{"formula": "orthorhombic Bi2Ac3Te", "sg": "Immm", "xc": "r2SCAN+rVV10", "E above hull [meV/atom]": 0.0, "atomisation energy per atom [eV atom⁻¹]": 4.67, "DOS(EF) [per eV per atom]": 0.33, "Sommerfeld constant without mass enhancement [mJ/(mol K²)]": 4.68, "crystallographic density Dx [g cm⁻³]": 8.63, "DFT+SOC formation energy [eV atom⁻¹]": -1.465}
{"formula": "NiAs-type titanium monosulfide (TiS)", "case": "under +4.5% shear between [11-20] and [1-100]", "xc": "PBEsol+DMFT", "electronic heat capacity coefficient [mJ/(mol K²)]": 3.384}